PET-OMAD-S (machine-learned potential) gives BeCd<sub>3</sub>S<sub>2</sub>Se<sub>2</sub> in R3m a unit-cell volume (hexagonal axes) of 566.6 Å³, a number of formula units Z of 3 and a volume per atom of 23.61 Å³.

CHGNet 0.3.0 (machine-learned potential) gives Be<sub>3</sub>CdO<sub>4</sub> in Pm a unit-cell volume (Z = 1) of 77.97 Å³.

EAM (force field) gives Pt<sub>3</sub>Au in C2/c a unit-cell volume (16 atoms) of 258.7 Å³.

HSE gives In<sub>2</sub>Ga<sub>2</sub>AsSb<sub>3</sub> in R-3m a unit-cell volume (hexagonal axes) of 588.9 Å³ and a number of atoms in the cell of 24.